DFT results

Task: estimate the DFT-r2SCAN result for Sc₂Ba₃O₇ (I4/mmm, tetragonal) (remark: metallic, and in good metals electrons carry most of the heat).
Answer: bulk over shear modulus 2.34, longitudinal sound speed 5.59 km/s, transverse sound speed 2.92 km/s, mean sound speed 3.26 km/s, Debye temperature 387 K and minimum lattice thermal conductivity 1.0 W/(m K)

Task: estimate the DFT-r2SCAN result for ErSeO₃F (P2₁/c, monoclinic).
Answer: bulk over shear modulus 1.51, longitudinal sound speed 4.62 km/s, transverse sound speed 2.74 km/s, mean sound speed 3.03 km/s, Debye temperature 383 K and minimum lattice thermal conductivity 1.0 W/(m K)

Task: estimate the DFT-r2SCAN result for Al₂Pt₉Rh (P4/mmm, tetragonal) (remark: metallic, and in good metals electrons carry most of the heat).
Answer: bulk over shear modulus 3.08, longitudinal sound speed 4.48 km/s, transverse sound speed 2.14 km/s, mean sound speed 2.40 km/s, Debye temperature 291 K and minimum lattice thermal conductivity 0.81 W/(m K)

Q: What does r2SCAN+rVV10 give for LaY3Se4 (Pm-3m) (remark: metallic, and in good metals electrons carry most of the heat)?
A: The bulk over shear modulus is 2.37, the longitudinal sound speed is 4.65 km/s, the transverse sound speed is 2.42 km/s, the mean sound speed is 2.71 km/s, the Debye temperature is 276 K and the minimum lattice thermal conductivity is 0.62 W/(m K).

Q: What does r2SCAN+rVV10 give for RuLa₃Te₂ (I4/mmm, tetragonal) (remark: metallic, and in good metals electrons carry most of the heat)?
A: The bulk over shear modulus is 2.07, the longitudinal sound speed is 3.60 km/s, the transverse sound speed is 1.95 km/s, the mean sound speed is 2.18 km/s, the Debye temperature is 205 K and the minimum lattice thermal conductivity is 0.42 W/(m K).

Q: What does DFT-r2SCAN give for RuNi₃Ca₂Si₄ (P4̄m2, tetragonal) (remark: metallic, and in good metals electrons carry most of the heat)?
A: The bulk over shear modulus is 1.87, the longitudinal sound speed is 6.51 km/s, the transverse sound speed is 3.64 km/s, the mean sound speed is 4.05 km/s, the Debye temperature is 486 K and the minimum lattice thermal conductivity is 1.2 W/(m K).

Task: estimate the DFT-r2SCAN result for Hf4MnRh3 (P4/mmm) (remark: metallic, and in good metals electrons carry most of the heat).
Answer: bulk over shear modulus 2.95, longitudinal sound speed 4.51 km/s, transverse sound speed 2.18 km/s, mean sound speed 2.45 km/s, Debye temperature 285 K and minimum lattice thermal conductivity 0.75 W/(m K)

Task: estimate the DFT-r2SCAN result for AgSc₆C₃ (P2₁/m, monoclinic) (remark: metallic, and in good metals electrons carry most of the heat).
Answer: bulk over shear modulus 2.38, longitudinal sound speed 6.17 km/s, transverse sound speed 3.20 km/s, mean sound speed 3.58 km/s, Debye temperature 415 K and minimum lattice thermal conductivity 1.1 W/(m K)

Q: What does DFT-r2SCAN give for Ti₄GeN₂S (P6̄m2, hexagonal) (remark: metallic, and in good metals electrons carry most of the heat)?
A: The bulk over shear modulus is 1.64, the longitudinal sound speed is 7.86 km/s, the transverse sound speed is 4.56 km/s, the mean sound speed is 5.06 km/s, the Debye temperature is 649 K and the minimum lattice thermal conductivity is 1.8 W/(m K).

Task: estimate the DFT-r2SCAN result for In₂Ir₃S₂ (R3̄m, rhombohedral) (remark: metallic, and in good metals electrons carry most of the heat).
Answer: bulk over shear modulus 2.02, longitudinal sound speed 4.35 km/s, transverse sound speed 2.37 km/s, mean sound speed 2.65 km/s, Debye temperature 301 K and minimum lattice thermal conductivity 0.74 W/(m K)

Q: What does r2SCAN+U give for Mn₂SO₆H₂ (C2/c, monoclinic)?
A: The bulk over shear modulus is 2.40, the longitudinal sound speed is 6.03 km/s, the transverse sound speed is 3.12 km/s, the mean sound speed is 3.50 km/s, the Debye temperature is 473 K and the minimum lattice thermal conductivity is 1.4 W/(m K).

Task: estimate the DFT-r2SCAN result for GaInHf₂ (P4/mmm, tetragonal) (remark: metallic, and in good metals electrons carry most of the heat).
Answer: bulk over shear modulus 1.92, longitudinal sound speed 4.09 km/s, transverse sound speed 2.27 km/s, mean sound speed 2.53 km/s, Debye temperature 279 K and minimum lattice thermal conductivity 0.66 W/(m K)

Q: What does DFT-r2SCAN give for ZrHf₂Sc₄ (Immm, orthorhombic) (remark: metallic, and in good metals electrons carry most of the heat)?
A: The bulk over shear modulus is 1.61, the longitudinal sound speed is 4.59 km/s, the transverse sound speed is 2.68 km/s, the mean sound speed is 2.97 km/s, the Debye temperature is 308 K and the minimum lattice thermal conductivity is 0.67 W/(m K).

Q: What does DFT-r2SCAN give for ZnPt₂Sr₂ (Immm, orthorhombic) (remark: metallic, and in good metals electrons carry most of the heat)?
A: The bulk over shear modulus is 2.26, the longitudinal sound speed is 3.59 km/s, the transverse sound speed is 1.89 km/s, the mean sound speed is 2.12 km/s, the Debye temperature is 220 K and the minimum lattice thermal conductivity is 0.50 W/(m K).

When As2S3 (amorphous) is measured, the longitudinal speed of sound is 2.58 km/s (290 K), the transverse speed of sound is 1.49 km/s (290 K) and the Debye temperature is 165 K (low-temperature limit).
Task: estimate the r2SCAN+rVV10 result for orpiment (As₂S₃).
Answer: bulk over shear modulus 1.49, longitudinal sound speed 3.37 km/s, transverse sound speed 2.01 km/s, mean sound speed 2.22 km/s, Debye temperature 231 K and minimum lattice thermal conductivity 0.50 W/(m K)

Q: What does DFT-r2SCAN give for Mn₄YSi₂ (Cmmm, orthorhombic) (remark: metallic, and in good metals electrons carry most of the heat)?
A: The bulk over shear modulus is 1.20, the longitudinal sound speed is 6.05 km/s, the transverse sound speed is 3.80 km/s, the mean sound speed is 4.18 km/s, the Debye temperature is 499 K and the minimum lattice thermal conductivity is 1.2 W/(m K).

Q: What does DFT-r2SCAN give for AlAg₆Sr₁₂ (Im3̄, cubic) (remark: metallic, and in good metals electrons carry most of the heat)?
A: The bulk over shear modulus is 2.14, the longitudinal sound speed is 2.85 km/s, the transverse sound speed is 1.53 km/s, the mean sound speed is 1.71 km/s, the Debye temperature is 152 K and the minimum lattice thermal conductivity is 0.30 W/(m K).

Task: estimate the DFT-r2SCAN result for HfZr2Au4Sn4 (I-42m).
Answer: bulk over shear modulus 2.45, longitudinal sound speed 3.98 km/s, transverse sound speed 2.04 km/s, mean sound speed 2.29 km/s, Debye temperature 236 K and minimum lattice thermal conductivity 0.54 W/(m K)

Task: estimate the r2SCAN+rVV10 result for Mn2ZrTe4 (C2/m).
Answer: bulk over shear modulus 1.80, longitudinal sound speed 3.59 km/s, transverse sound speed 2.03 km/s, mean sound speed 2.26 km/s, Debye temperature 224 K and minimum lattice thermal conductivity 0.47 W/(m K)

Q: What does DFT-r2SCAN give for Zr₂CoS₄ (Cm, monoclinic)?
A: The bulk over shear modulus is 1.80, the longitudinal sound speed is 5.16 km/s, the transverse sound speed is 2.91 km/s, the mean sound speed is 3.24 km/s, the Debye temperature is 359 K and the minimum lattice thermal conductivity is 0.85 W/(m K).

Task: estimate the DFT-r2SCAN result for perovskite ZrCaS₃ (Pnma, orthorhombic).
Answer: bulk over shear modulus 1.83, longitudinal sound speed 6.17 km/s, transverse sound speed 3.47 km/s, mean sound speed 3.86 km/s, Debye temperature 408 K and minimum lattice thermal conductivity 0.92 W/(m K)

Task: estimate the DFT-r2SCAN result for Pt₄PdSr₂Si₃ (P4̄m2, tetragonal) (remark: metallic, and in good metals electrons carry most of the heat).
Answer: bulk over shear modulus 7.34, longitudinal sound speed 3.86 km/s, transverse sound speed 1.31 km/s, mean sound speed 1.49 km/s, Debye temperature 167 K and minimum lattice thermal conductivity 0.51 W/(m K)

Task: estimate the r2SCAN+rVV10 result for α-PbCsI₃ (Pm3̄m, cubic).
Answer: bulk over shear modulus 2.12, longitudinal sound speed 2.47 km/s, transverse sound speed 1.33 km/s, mean sound speed 1.48 km/s, Debye temperature 120 K and minimum lattice thermal conductivity 0.21 W/(m K)

Task: estimate the DFT-r2SCAN result for Mn₂MoNb₃ (P4/mmm, tetragonal) (remark: metallic, and in good metals electrons carry most of the heat).
Answer: bulk over shear modulus 2.45, longitudinal sound speed 5.03 km/s, transverse sound speed 2.58 km/s, mean sound speed 2.89 km/s, Debye temperature 343 K and minimum lattice thermal conductivity 0.90 W/(m K)

Q: What does DFT-r2SCAN give for VTi₄N₄ (I4/m, tetragonal) (remark: metallic, and in good metals electrons carry most of the heat)?
A: The bulk over shear modulus is 1.46, the longitudinal sound speed is 8.99 km/s, the transverse sound speed is 5.38 km/s, the mean sound speed is 5.95 km/s, the Debye temperature is 814 K and the minimum lattice thermal conductivity is 2.3 W/(m K).

Q: What does DFT-r2SCAN give for InNiLa₂ (P4/mmm, tetragonal) (remark: metallic, and in good metals electrons carry most of the heat)?
A: The bulk over shear modulus is 3.40, the longitudinal sound speed is 3.28 km/s, the transverse sound speed is 1.51 km/s, the mean sound speed is 1.70 km/s, the Debye temperature is 170 K and the minimum lattice thermal conductivity is 0.40 W/(m K).

Q: What does DFT-r2SCAN give for TiMnIrAl (I-4m2)?
A: The bulk over shear modulus is 2.39, the longitudinal sound speed is 5.25 km/s, the transverse sound speed is 2.72 km/s, the mean sound speed is 3.04 km/s, the Debye temperature is 373 K and the minimum lattice thermal conductivity is 1.0 W/(m K).

Q: What does DFT-r2SCAN give for Ni₉S₈ (Fm3̄m, cubic) (remark: metallic, and in good metals electrons carry most of the heat)?
A: The bulk over shear modulus is 2.62, the longitudinal sound speed is 5.47 km/s, the transverse sound speed is 2.75 km/s, the mean sound speed is 3.09 km/s, the Debye temperature is 375 K and the minimum lattice thermal conductivity is 1.0 W/(m K).

Q: What does DFT-r2SCAN give for Y2Pt4GaAl3 (P-4m2) (remark: metallic, and in good metals electrons carry most of the heat)?
A: The bulk over shear modulus is 4.77, the longitudinal sound speed is 4.23 km/s, the transverse sound speed is 1.71 km/s, the mean sound speed is 1.94 km/s, the Debye temperature is 220 K and the minimum lattice thermal conductivity is 0.62 W/(m K).

Q: What does r2SCAN+rVV10 give for C₁₀H₁₈BrNO₄S (P2₁, monoclinic)?
A: The bulk over shear modulus is 2.27, the longitudinal sound speed is 4.02 km/s, the transverse sound speed is 2.12 km/s, the mean sound speed is 2.37 km/s, the Debye temperature is 341 K and the minimum lattice thermal conductivity is 1.1 W/(m K).

Q: What does DFT-r2SCAN give for Zr₂HfSrN₄ (R3m, rhombohedral) (remark: metallic, and in good metals electrons carry most of the heat)?
A: The bulk over shear modulus is 1.45, the longitudinal sound speed is 7.06 km/s, the transverse sound speed is 4.23 km/s, the mean sound speed is 4.68 km/s, the Debye temperature is 592 K and the minimum lattice thermal conductivity is 1.6 W/(m K).

Task: estimate the r2SCAN+rVV10 result for CuMnSb2Se5 (Cmc21) (remark: metallic, and in good metals electrons carry most of the heat).
Answer: bulk over shear modulus 1.87, longitudinal sound speed 2.89 km/s, transverse sound speed 1.62 km/s, mean sound speed 1.80 km/s, Debye temperature 186 K and minimum lattice thermal conductivity 0.41 W/(m K)